Hf4SnS8 [R-3m]; r2SCAN meta-GGA; energy above hull 108 meV/atom; cohesive energy 5.58 eV/atom; states at Fermi level 0.35 per eV per atom; unenhanced Sommerfeld coefficient 10.5 mJ/(mol K²); density 5.84 g/cm³; formation energy with spin-orbit coupling -1.552 eV/atom
Cu2ZnSnSe4 [I-42m]; r2SCAN meta-GGA; vibrational entropy (50 K) 44.8 J/(mol K); vibrational entropy (100 K) 119.2 J/(mol K); vibrational entropy (200 K) 232.0 J/(mol K); vibrational entropy (298 K) 306.4 J/(mol K); vibrational entropy (600 K) 442.4 J/(mol K); vibrational entropy (1000 K) 544.0 J/(mol K)
La2Fe [Pnma]; r2SCAN meta-GGA; energy above hull 205 meV/atom; cohesive energy 3.97 eV/atom; states at Fermi level 0.83 per eV per atom; unenhanced Sommerfeld coefficient 5.85 mJ/(mol K²); density 6.55 g/cm³
Hf2Zn3 [Cmcm]; ab initio molecular dynamics (r²SCAN, at a learned potential's melting point); heat of fusion by ab initio dynamics 87.0 kJ/mol; change of volume on melting 3.8 %; volume of the crystal at the calculated melting point, by ab initio dynamics 18.00 Å³ per atom; density of the melt at the calculated melting point, by ab initio dynamics 9.83 g/cm³; mean diffusion coefficient of the melt's atoms at the calculated melting point, by ab initio dynamics 0.7 10⁻⁵ cm²/s; density of states at the Fermi level of the melt at the calculated melting point, by ab initio dynamics 0.64 per eV and atom